DFT results

BaMnO7P2 (P-1, #2) / r²SCAN+U / bulk over shear modulus: 2.18 / longitudinal sound speed: 4.82 km/s / transverse sound speed: 2.57 km/s / mean sound speed: 2.87 km/s / Debye temperature: 361 K / minimum lattice thermal conductivity: 0.99 W/(m K)
GdO8RbW2 (C2/c, #15) / r²SCAN / bulk over shear modulus: 2.16 / longitudinal sound speed: 4.64 km/s / transverse sound speed: 2.49 km/s / mean sound speed: 2.78 km/s / Debye temperature: 346 K / minimum lattice thermal conductivity: 0.94 W/(m K)
Y2Ni12As7 (P-6) / r²SCAN (remark: metallic, and in good metals electrons carry most of the heat) / bulk over shear modulus: 2.97 / longitudinal sound speed: 5.30 km/s / transverse sound speed: 2.55 km/s / mean sound speed: 2.87 km/s / Debye temperature: 359 K / minimum lattice thermal conductivity: 1.0 W/(m K)
BeSe (P42/mnm) / r²SCAN / bulk over shear modulus: 1.89 / longitudinal sound speed: 5.54 km/s / transverse sound speed: 3.09 km/s / mean sound speed: 3.44 km/s / Debye temperature: 390 K / minimum lattice thermal conductivity: 0.95 W/(m K)
MnFeRu2 (P4/mmm) / r²SCAN (remark: metallic, and in good metals electrons carry most of the heat) / bulk over shear modulus: 2.13 / longitudinal sound speed: 6.00 km/s / transverse sound speed: 3.22 km/s / mean sound speed: 3.60 km/s / Debye temperature: 453 K / minimum lattice thermal conductivity: 1.2 W/(m K)
AuMnPd6 (P4/mmm, #123) / r²SCAN (remark: metallic, and in good metals electrons carry most of the heat) / bulk over shear modulus: 3.30 / longitudinal sound speed: 4.42 km/s / transverse sound speed: 2.05 km/s / mean sound speed: 2.31 km/s / Debye temperature: 278 K / minimum lattice thermal conductivity: 0.77 W/(m K)
Sc3TiZr4 (Pmm2, #25) / r²SCAN (remark: metallic, and in good metals electrons carry most of the heat) / bulk over shear modulus: 1.96 / longitudinal sound speed: 5.13 km/s / transverse sound speed: 2.83 km/s / mean sound speed: 3.15 km/s / Debye temperature: 331 K / minimum lattice thermal conductivity: 0.75 W/(m K)
Hf2P2Zr (P4/mbm, #127) / r²SCAN (remark: metallic, and in good metals electrons carry most of the heat) / bulk over shear modulus: 1.74 / longitudinal sound speed: 5.22 km/s / transverse sound speed: 2.98 km/s / mean sound speed: 3.31 km/s / Debye temperature: 380 K / minimum lattice thermal conductivity: 0.93 W/(m K)
AsGeLa4Te2 (P2/m, #10) / r²SCAN+rVV10 (remark: metallic, and in good metals electrons carry most of the heat) / bulk over shear modulus: 1.73 / longitudinal sound speed: 4.21 km/s / transverse sound speed: 2.41 km/s / mean sound speed: 2.67 km/s / Debye temperature: 251 K / minimum lattice thermal conductivity: 0.50 W/(m K)
Y3InC3 (Pmma) / r²SCAN (remark: metallic, and in good metals electrons carry most of the heat) / bulk over shear modulus: 1.63 / longitudinal sound speed: 5.37 km/s / transverse sound speed: 3.12 km/s / mean sound speed: 3.47 km/s / Debye temperature: 389 K / minimum lattice thermal conductivity: 0.92 W/(m K)
Al2NbTi3 (P-3m1, #164) / r²SCAN (remark: metallic, and in good metals electrons carry most of the heat) / bulk over shear modulus: 1.89 / longitudinal sound speed: 6.75 km/s / transverse sound speed: 3.76 km/s / mean sound speed: 4.18 km/s / Debye temperature: 488 K / minimum lattice thermal conductivity: 1.2 W/(m K)
GdCuGa3 (I4mm) / r²SCAN (remark: metallic, and in good metals electrons carry most of the heat) / bulk over shear modulus: 2.13 / longitudinal sound speed: 4.34 km/s / transverse sound speed: 2.33 km/s / mean sound speed: 2.60 km/s / Debye temperature: 297 K / minimum lattice thermal conductivity: 0.74 W/(m K)